Simulation summary

CsTiSe2 in C2/c
functional: PET-OMat-S (machine-learned potential)
polycrystalline shear modulus in the Voigt-Reuss-Hill approximation: 5.53 GPa
Young's modulus E in the Hill approximation: 14.29 GPa
Poisson's ratio νH in the Hill approximation: 0.293
longitudinal wave velocity of the polycrystalline aggregate: 2.244 km/s
isotropic aggregate VS: 1.215 km/s
Debye temperature from elastic wave velocities: 120.5 K

Al2 As4 In3 Sb1 in #44
functional: GGA-PBEsol
polycrystalline shear modulus in the Voigt-Reuss-Hill approximation: 28.90 GPa
Young's modulus E in the Hill approximation: 74.34 GPa
Poisson's ratio νH in the Hill approximation: 0.286
hardness (Vickers, empirical estimate): 4.364 GPa
longitudinal wave velocity of the polycrystalline aggregate: 4.382 km/s